DFT (PBEsol) gives rhombohedral GaCuPdBa (R3m, No. 160) a min. optical phonon freq. at Γ (imag. as negative) of 48.57 cm-1, a phonon contribution to the basal-plane electrical resistivity at room temperature of 22.05 uOhm cm, a phonon contribution to the c-axis resistivity at room temperature of 108.3 uOhm cm, an electron-phonon coupling parameter of 0.652 and an electron MFP at room temperature of 4.390 nm.
PET-OMat-S (machine-learned potential) gives tetragonal RhMoZrHf (P4mm, No. 99) (at 6 GPa) a min. optical phonon freq. at Γ (imag. as negative) of 96.21 cm-1.
r2SCAN meta-GGA predicts that trigonal Ga2Rh2Ge (P-3m1, No. 164) has a min. optical phonon freq. at Γ (imag. as negative) of 121.3 cm-1.
r2SCAN meta-GGA gives Cd2SnSiN4 (I-4) a min. optical phonon freq. at Γ (imag. as negative) of 115.2 cm-1.
MACE-MPA-0 (machine-learned potential) predicts that tetragonal Ni9PdFe2 (P4/mmm, No. 123) has a min. optical phonon freq. at Γ (imag. as negative) of 102.4 cm-1.
rVV10 gives rhombohedral TiF (R-3m, No. 166) (at 3 GPa) a min. optical phonon freq. at Γ (imag. as negative) of 140.5 cm-1.
r2SCAN meta-GGA gives trigonal HgZnSeTe (P3m1, No. 156) (+1.5% biaxial strain in the (001) plane) a min. optical phonon freq. at Γ (imag. as negative) of 20.93 cm-1.
DFT-LDA gives Li2BiIO6 (Fm-3m) a min. optical phonon freq. at Γ (imag. as negative) of -228.6 cm-1.
DFT (PBEsol) gives Ti3Mo2Si2C7 (R3m) (-2.25% biaxial strain in the (0001) plane, other dimensions held) a min. optical phonon freq. at Γ (imag. as negative) of -42.57 cm-1.
PET-OMat-S (machine-learned potential) gives tetragonal Sn2YMg (I4/mmm, No. 139) a min. optical phonon freq. at Γ (imag. as negative) of 87.05 cm-1.
DFT (PBEsol) gives Ga2Si2O7 (C2/m) a min. optical phonon freq. at Γ (imag. as negative) of 56.31 cm-1, an ε_∞ (isotropic average) of 3.499 and a n_∞ (orientational average) of 1.871.
MACE-MPA-0 (machine-learned potential) predicts that Co4Pd2Ni (R3m) has a min. optical phonon freq. at Γ (imag. as negative) of 51.97 cm-1.
PET-OMAD-S (machine-learned potential) gives orthorhombic TiSc2N3 (Immm, No. 71) (on the lattice of Sc2ZrN3) a min. optical phonon freq. at Γ (imag. as negative) of 163.1 cm-1.
DFT (PBEsol) gives CsLi2F3 (I4/mmm) a min. optical phonon freq. at Γ (imag. as negative) of 100.9 cm-1, an ε_∞ (isotropic average) of 2.431, a n_∞ (orientational average) of 1.559 and an optical anisotropy Δn (n_e − n_o) of 0.000.
DFT (PBEsol) predicts that trigonal PdIrBaO6 (P312, No. 149) has a min. optical phonon freq. at Γ (imag. as negative) of 88.25 cm-1.
DFT (PBEsol) gives orthorhombic PdK2H3Cl (Amm2, No. 38) a min. optical phonon freq. at Γ (imag. as negative) of 85.36 cm-1, an ε_∞ (isotropic average) of 3.404, a photon energy at which the absorption coefficient reaches 10 μm⁻¹ of 2.440 eV, a power reflection coefficient at 589 nm of 15.49 %, a real refractive index (589 nm) of 2.298 and an imaginary refractive index (589 nm) of 0.005.
HSE06 hybrid DFT predicts that cubic GaCo2Ge (Fm-3m, No. 225) has a min. optical phonon freq. at Γ (imag. as negative) of 202.1 cm-1.
HSE06 hybrid DFT gives tetragonal CuPdPtHf (I-4m2, No. 119) (+1.6% biaxial strain in the (001) plane) a min. optical phonon freq. at Γ (imag. as negative) of 121.2 cm-1.
HSE06 hybrid DFT predicts that AlHf2C MAX phase (P6_3/mmc, No. 194) has a min. optical phonon freq. at Γ (imag. as negative) of 54.31 cm-1.
PET-OMat-S (machine-learned potential) gives Ca6Zn5Ga (Cmmm) a min. optical phonon freq. at Γ (imag. as negative) of 54.08 cm-1.
SevenNet-l3i5 (machine-learned potential) gives monoclinic AgCoTe4 (P2/m, No. 10) (at 1.5 GPa) a min. optical phonon freq. at Γ (imag. as negative) of 47.56 cm-1.
DFT (PBEsol) predicts that tetragonal Ir2HfSi2 (I4/mmm, No. 139) has a min. optical phonon freq. at Γ (imag. as negative) of 79.81 cm-1.
DFT-LDA predicts that layered LiMoO2 (R-3m) (at 6 GPa) has a min. optical phonon freq. at Γ (imag. as negative) of 315.3 cm-1.
rVV10 predicts that monoclinic BiSbTe2Br2 (Pm, No. 6) (on the lattice of BiSbTe2I2) has a min. optical phonon freq. at Γ (imag. as negative) of 41.13 cm-1.